DFT results

ScLa₂ (C2/c, No. 15) was studied in HISS+SOC, where its density of states within about 0.2 eV of the Fermi level equals 1.340 states/eV per atom. Within r2SCAN, La4Rh2Cu3Au (Cm) (+2% biaxial strain in the (001) plane, other dimensions held) is found to have a density of states within about 0.2 eV of the Fermi level of 0.585 states/eV per atom. WC-type ZrTe was studied in vdW-DF-cx, where its density of states within about 0.2 eV of the Fermi level equals 0.147 states/eV per atom. Within LAK, CoPt₂Ni (P2/m, No. 10) is found to have a density of states within about 0.2 eV of the Fermi level of 0.408 states/eV per atom, a mean Fermi velocity of 5.957 10⁵ m/s, a spin polarisation near the Fermi level of -26.76 % and a largest spin moment on one atom of 2.151 μB. Within PBEsol, the (100) surface of V4Al3 (I4/mmm) (4.7 Å film) is found to have a density of states within about 0.2 eV of the Fermi level of 0.784 states/eV per atom. La4PSbAs2 (Cmmm) (-1.5% biaxial strain in the (001) plane) was studied in PBEsol, where its density of states within about 0.2 eV of the Fermi level equals 0.135 states/eV per atom, its energy relative to the unstrained cell equals 5.567 meV/atom and its mean in-plane stress, positive in tension equals -2.047 GPa. Hf₂IrSi₂ (P4/mbm, No. 127) was studied in MS-B86bl, where its density of states within about 0.2 eV of the Fermi level equals 0.401 states/eV per atom. Within HSE06, TiPSe (Immm, No. 71) is found to have a density of states within about 0.2 eV of the Fermi level of 0.118 states/eV per atom. In₄GeS₃ (I4/mmm, No. 139) (under uniaxial strain of +1% in the [100] direction) was studied in HSE12, where its density of states within about 0.2 eV of the Fermi level equals 0.217 states/eV per atom, its energy relative to the unstrained cell equals 0.651 meV/atom and its uniaxial stress, positive in tension equals 0.879 GPa. HfZr₄Zn₅ (P4/mmm, No. 123) (under uniaxial strain of +0.8% in the [100] direction) was studied in vdW-DF, where its density of states within about 0.2 eV of the Fermi level equals 0.302 states/eV per atom. Within r²SCAN+SOC, TiTaW₆ (Amm2, No. 38) is found to have a density of states within about 0.2 eV of the Fermi level of 0.623 states/eV per atom. The (110) surface of FeSi (Pm-3m) (13.5 Å film) was studied in r²SCAN+rVV10, where its density of states within about 0.2 eV of the Fermi level equals 0.282 states/eV per atom.